Calculated properties

SrCa3Cd2O6 in C2 by PBEsol => unit cell volume 331.3 Å³, number of atoms in the cell 24
MgZn2-type Cu<sub>2</sub>Cd by r2SCAN => unit cell volume 171.2 Å³, number of atoms in the cell 12
W<sub>2</sub>Tc<sub>3</sub>Al in No. 123 by r2SCAN => unit cell volume 88.50 Å³, number of atoms in the cell 6
CoAl3 in P4/mmm by PBEsol => unit cell volume (Z = 1) 55.44 Å³
FeC<sub>2</sub>N<sub>2</sub>S<sub>2</sub> in No. 12 by r2SCAN+rVV10 (remark: not the ground state) => unit cell volume (14 atoms) 230.2 Å³, volume per atom 16.44 Å³
AlBP<sub>2</sub> in No. 156 by PET-OMAD-S (machine-learned potential) => unit cell volume (4 atoms) 62.90 Å³
Sc<sub>2</sub>Mg<sub>5</sub>Al in No. 38 by r2SCAN => unit cell volume (16 atoms) 345.0 Å³
Mg3V2O8 in Cmce by r2SCAN => unit cell volume 572.0 Å³, number of atoms in the cell 52